DFT results

| crystal | symmetry | method | result |
|---|---|---|---|
| Rb2VS3 | Cmcm | r2SCAN+rVV10 | N_V (300 K) 2.3e+21 cm⁻³; VB1–VB2 splitting in the spin channel of the VBM 0.00 eV; depth of the opposite-spin valence-band top below the VBM 0.50 eV |
| HfRuGa | P-62m | DFT (r2SCAN) | Ga 4p electron count per atom (filled states) 2.3; centroid of the occupied Ga 4p PDOS (E_F = 0) -3.07 eV |
| Li3PrSb2 | P-3m1 | WC | calculated band gap E_g 0.00 eV |
| Zr5TiAu2 | P-4m2 | DFT (r2SCAN) | Zr 4d electron count per atom (filled states) 3.2; centroid of the occupied Zr 4d PDOS (E_F = 0) -1.42 eV; Ti 3d electron count per atom (filled states) 2.8; centroid of the occupied Ti 3d PDOS (E_F = 0) -0.98 eV; Au 5d electron count per atom (filled states) 9.4; centroid of the occupied Au 5d PDOS (E_F = 0) -5.15 eV |